DFT results

monoclinic CuCd2AlS4 (Cm, #8) by DFT (r2SCAN) → band strength A of the most intense infrared absorption 460 km/mol per formula unit, volume-normalised total infrared band strength 12.68 km/mol per Å³, strength of the most intense infrared absorption line normalised to the summed strength of all lines 20 %, maximum zone-center phonon frequency without the nonanalytic correction 446 1/cm